## SrAgF5 (C2/c)
r2SCAN results
ΔE_hull: 72 meV/atom
E_coh per atom: 3.74 eV atom⁻¹
density: 3.95 g/cc

## SrPdGaSn (R3m)
r2SCAN results
magnitude of e²qQ/h at the Pd site: 66.1 MHz
highest-frequency Pd NQR line: 19.8 MHz
Ga-site Vzz: 8.26 ×10²¹ V/m²
electric field gradient asymmetry η at the gallium nucleus: 0.00
magnitude of e²qQ/h at the Ga site: 34.1 MHz
highest-frequency Ga NQR line: 17.1 MHz

## La2CoGaO6 (R-3), at 300 K
r2SCAN+U results
median mean free path of heat-carrying phonons: 5.0 nm
median group velocity vg of the heat carriers: 2.6 km s⁻¹
median lifetime of the phonons responsible for heat conduction: 2.4 ps

## Ba2BiSbO6 (R-3)
r2SCAN results
Froehlich coupling parameter of the electron polaron: 1.66
polaron binding energy for electrons: 95 meV
polaron effective mass m*p (electron): 0.50 m_0
valence-band Fröhlich constant: 2.90
Eb (hole polaron): 168 meV
polaron mass for holes: 2.0 m_0

## Rb4TlLa3O8 (R-3m)
HSE06 results
calculated Eg (with SOC): 2.49 eV

## Rb4AgPu3O12 (I4/m)
r2SCAN+U results
VBM offset between the two spin channels: 0.09 eV
conduction band edge splitting ΔEc between spin channels: 0.23 eV

## Pu(NO2)3 (R3m)
r2SCAN+U results
magnitude of the Pu spin magnetic moment with spin-orbit coupling: 4.35 Bohr magnetons

## ZrTiFe (Imma)
r2SCAN results
normalized volume derivative of the magnetic moment, (V/M)(dM/dV): 2.50
bulk modulus under hydrostatic loading: 108 GPa